Simulation summary

Task: estimate the r2SCAN result for BiLuO3 [R3c].
Answer: theoretical derivative of the smallest direct gap with respect to ln V 2.01 eV and bulk modulus −V(∂P/∂V) 56.3 GPa

Q: What does r2SCAN give for PdAg4F7 [P1]?
A: The theoretical derivative of the smallest direct gap with respect to ln V is -0.13 eV, the d ln M/d ln V is 0.36 and the bulk modulus −V(∂P/∂V) is 62.7 GPa.

Q: What does r²SCAN+rVV10 give for Sn2AsP [R3m]?
A: The theoretical derivative of the smallest direct gap with respect to ln V is 1.87 eV and the bulk modulus −V(∂P/∂V) is 17.6 GPa.

Q: What does r2SCAN give for La(SeO3)F [P21/m]?
A: The theoretical derivative of the smallest direct gap with respect to ln V is 4.35 eV and the bulk modulus −V(∂P/∂V) is 27.8 GPa.